At the LDA level, double perovskite strontium aluminum tantalate ((110)-plane biaxial strain: +1.5%) shows a harmonic mean of the directional hole effective masses of 1.131 m_e, an elastic strain energy of 5.817 meV atom⁻¹ and a half-trace of the in-plane stress tensor (compression negative) of 5.713 GPa. At the the study of adsorption in the RPA (on RPBE's orbitals and structures) level, B2 MgRh (110) shows a ΔE<sub>RPA</sub>(top − best non-top site) for CO of -0.10 eV. At the r²SCAN+rVV10 level, TlI3 in Pnma shows a calculated minimum direct band gap of 1.77 eV and a calculated E<sub>gap</sub> with SO coupling of 1.51 eV. According to r2SCAN, intermetallic BaCu<sub>2</sub>Ga<sub>2</sub> in C2/c has a lightness (L*) of 78, an a* value of -1, a b* coordinate in CIELAB colour space of 5 and a CIELAB chroma C* of 5. According to SCAN, MnTiSb2 in P-3m1 has an electronic density of states near the Fermi level (within about 0.2 eV) of 0.413 states/eV per atom, an average Fermi velocity of 4.493 10⁵ m/s, a spin polarization around the Fermi energy of 2.71 % and a largest local magnetic moment (spin contribution) of 3.897 μ_B. Experimentally, Ni3V2O8 (Cmce) has a bulk modulus of 139 GPa (orthorhombic kagome staircase, 298 K, third-order Birch-Murnaghan fit, synchrotron X-ray diffraction). At the r²SCAN+U level, kagome-staircase nickel orthovanadate shows a band-gap shift per unit pressure of -16.4 meV/GPa, a calculated slope of E<sub>g</sub> versus the natural logarithm of volume of 2.32 eV, a d ln M/d ln V of 0.09 and a hydrostatic bulk modulus of 142 GPa. According to r²SCAN + SOC, electrons in Zn<sub>2</sub>Ga<sub>2</sub>O<sub>5</sub> (zinc gallium oxide) in R3m has a Seebeck coefficient S at T = 300 K and doping concentration 1e+18 cm⁻³ of -309 uV/K, a Seebeck coefficient S at T = 300 K and doping concentration 1e+19 cm⁻³ of -132 uV/K and a Seebeck coefficient S at T = 300 K and doping concentration 1e+20 cm⁻³ of -35 uV/K. At the r²SCAN+rVV10 shifted to the HSE06 gap level, Rb2ZrBr8 in C2/m shows a lowest photon energy with direct absorption coefficient α<sub>dir</sub> ≥ 10 μm⁻¹ of 3.46 eV, an α<sub>direct</sub> at λ = 589 nm of 0.00 per μm and a limiting efficiency of a 0.5-micrometre-thick solar cell based on the direct absorption spectrum of 2.4 %. At the LDA level, Tl<sub>2</sub>NbO<sub>3</sub>F in I4mm shows a calculated E<sub>g</sub> of 1.7 eV. At the r²SCAN+rVV10 level, FrNa2PS4 in I-42m shows a calculated E<sub>g</sub> of 2.9 eV. According to r²SCAN+rVV10, LiGa(NH<sub>2</sub>)<sub>4</sub> in P2<sub>1</sub>/c has an effective electron mass in the b direction of 0.48 m_e and a conduction-band effective mass normal to that direction of 0.46 m_e. According to HSE06, Ba3BiSc2O9 in P-3m1 has a calculated E<sub>g</sub> of 0.0 eV. At the r²SCAN with HSE06 band edges level, a Mg-on-Ga substitution (MgGa) in ordered GaAs<sub>0.25</sub>P<sub>0.75</sub> in P-43m (growth conditions giving the lowest defect formation energy) shows a formation energy (charge 0, Fermi level at VBM) of 1.38 eV and a formation energy (charge -1, Fermi level at VBM) of 1.43 eV. At the r²SCAN+rVV10 level, Sr<sub>2</sub>MgBiSb (strontium magnesium bismuth antimonide) in Cmc2<sub>1</sub> shows an average volume per atom of 34 A^3/atom. At the r2SCAN level, La<sub>4</sub>Si<sub>3</sub> (lanthanum silicide) in I-43d (remark: metallic, and in good metals electrons carry most of the heat) shows a Pugh ratio (K/G) of 1.67, a longitudinal wave speed c<sub>L</sub> of 4.23 km s⁻¹, a v<sub>t</sub> of 2.44 km s⁻¹, an average sound velocity of 2.71 km s⁻¹, a Debye characteristic temperature of 262 K and a theoretical minimum κ<sub>L</sub> of 0.53 W/mK. According to HSE06+D3(BJ), α-SnO in P4/nmm (-2% uniaxial strain along [110]) (remark: without LO-TO splitting) has a highest optical phonon frequency at Γ of 532 1/cm. At the r²SCAN+rVV10 level, a film of tetragonal Ta<sub>2</sub>Ni(101) on orthorhombic Sb<sub>2</sub>S<sub>3</sub>(101) (remark: this method failed a lab check: work of separation) shows a work of separation of 3.29 J/m². At the r²SCAN+rVV10 level, a film of cubic Cu<sub>3</sub>NbS<sub>4</sub>(100) on tetragonal Zn<sub>3</sub>P<sub>2</sub>(001) shows a shortest interatomic distance across the interface of 2.26 Å. At the HISS level, intermetallic TaRh<sub>3</sub> (0001) in P6<sub>3</sub>/mmc (film thickness 6.6 Å) (remark: doubtful: it includes the strain energy of another functional's geometry) shows a surface formation energy of 2.7 J/m². According to r²SCAN+rVV10, C<sub>10</sub>H<sub>12</sub>CoN<sub>6</sub>O<sub>6</sub> in C2/c has a CBM effective mass of 14.00 m_e. According to r2SCAN, the 155Gd Mössbauer spectrum of Li8GdO6 in R-3 has a Gd IS (vs. SmPd<sub>3</sub> source) of 0.16 mm/s, a signed quadrupole coupling constant (QCC) of Gd of -4.71 mm/s, an EFG tensor eigenvalue V<sub>zz</sub> for Gd of -10.7 ×10²¹ V/m² and a η<sub>Q</sub>(Gd) of 0.00. At the rVV10 level, C<sub>12</sub>H<sub>9</sub>NOS<sub>2</sub> in P2<sub>1</sub>/c (1 GPa) (remark: doubtful: the cell isn't fully relaxed) shows a CBM effective mass of 3.38 m_e. According to HSE06+D3, a sheet of ordered In<sub>0.5</sub>Al<sub>0.5</sub>Cl<sub>3</sub> in C2 (thickness 1 layer) has an E<sub>vac</sub> − E<sub>VBM</sub> of 8.9 eV. At the r2SCAN level, intermetallic CoNiPd<sub>14</sub> in Amm2 shows a number of 3d electrons per cobalt atom in filled states of 7.5, a band center ε_3d − E<sub>F</sub> of occupied Co states of -2.90 eV, a number of 3d electrons per nickel atom in filled states of 8.6, a band center ε_3d − E<sub>F</sub> of occupied Ni states of -2.37 eV, a number of 4d electrons per palladium atom in filled states of 9.3 and a band center ε_4d − E<sub>F</sub> of occupied Pd states of -2.66 eV.